Calculated properties

Ta2PtS6 (#12) | r2SCAN+rVV10 | elastic tensor component C44: 25.5 GPa | elastic tensor component C55: 19.5 GPa | elastic tensor component C66: 11.6 GPa | elastic tensor component C15: 5.4 GPa | elastic tensor component C25: 3.1 GPa | elastic tensor component C35: 21.6 GPa
SnAs2O7 (#14) | r²SCAN | elastic tensor component C44: 34.0 GPa | elastic tensor component C55: 28.8 GPa | elastic tensor component C66: 48.4 GPa | elastic tensor component C15: 0.2 GPa | elastic tensor component C25: -4.2 GPa | elastic tensor component C35: 5.5 GPa
BaIrIn4 (#51) | r²SCAN | elastic tensor component C44: 42.6 GPa | elastic tensor component C55: 23.3 GPa | elastic tensor component C66: 48.3 GPa
V3O5F (Pm) | r2SCAN+U | elastic tensor component C46: -2.7 GPa
Sr2IrNbO6 (#11) | r²SCAN | elastic tensor component C46: -9.7 GPa
CuGePSe (#160) | r²SCAN | elastic tensor component C11: 116 GPa | elastic tensor component C12: 58.8 GPa | elastic tensor component C13: 48.3 GPa | elastic tensor component C33: 160 GPa | elastic tensor component C44: 39.0 GPa | elastic tensor component C14: -9.7 GPa
Cu2NiO3 (Pmmn) | r2SCAN+U | elastic tensor component C44: 40.2 GPa | elastic tensor component C55: 53.5 GPa | elastic tensor component C66: 85.7 GPa
Y6SbAs2P3 (#12) | r²SCAN | elastic tensor component C11: 181 GPa | elastic tensor component C12: 30.7 GPa | elastic tensor component C13: 32.9 GPa | elastic tensor component C22: 150 GPa | elastic tensor component C23: 63.2 GPa | elastic tensor component C33: 150 GPa
Mn5GeB2 (#140) | r²SCAN | elastic tensor component C11: 290 GPa | elastic tensor component C12: 66.8 GPa | elastic tensor component C13: 73.6 GPa | elastic tensor component C33: 165 GPa | elastic tensor component C44: 139 GPa | elastic tensor component C66: 125 GPa
AgCu2TeS (P21/m) | r²SCAN | elastic tensor component C44: 1.6 GPa | elastic tensor component C55: 15.5 GPa | elastic tensor component C66: 12.1 GPa | elastic tensor component C15: -2.6 GPa | elastic tensor component C25: -0.2 GPa | elastic tensor component C35: 1.3 GPa
MgGeWO6 (#163) | r²SCAN | elastic tensor component C11: 318 GPa | elastic tensor component C12: 144 GPa | elastic tensor component C13: 64.4 GPa | elastic tensor component C33: 174 GPa | elastic tensor component C44: 55.5 GPa | elastic tensor component C15: -1.0 GPa
Ti5NiPd4 (#123) | r²SCAN | elastic tensor component C11: 251 GPa | elastic tensor component C12: 80.3 GPa | elastic tensor component C13: 142 GPa | elastic tensor component C33: 235 GPa | elastic tensor component C44: 76.5 GPa | elastic tensor component C66: 30.6 GPa
CaY(BO3)2 (R-3) | r²SCAN | elastic tensor component C15: -0.4 GPa
W5N6 (#193) | r²SCAN | elastic tensor component C11: 656 GPa | elastic tensor component C12: 224 GPa | elastic tensor component C13: 164 GPa | elastic tensor component C33: 757 GPa | elastic tensor component C44: 248 GPa
MnHfTe4 (#10) | r2SCAN+rVV10 | elastic tensor component C44: 12.3 GPa | elastic tensor component C55: 8.0 GPa | elastic tensor component C66: 21.7 GPa | elastic tensor component C15: -5.4 GPa | elastic tensor component C25: 3.6 GPa | elastic tensor component C35: 0.9 GPa
alpha-cuprous aluminum chloride | r²SCAN | elastic tensor component C11: 21.0 GPa | elastic tensor component C12: 6.6 GPa | elastic tensor component C13: 14.8 GPa | elastic tensor component C33: 29.8 GPa | elastic tensor component C44: 12.9 GPa | elastic tensor component C66: 5.9 GPa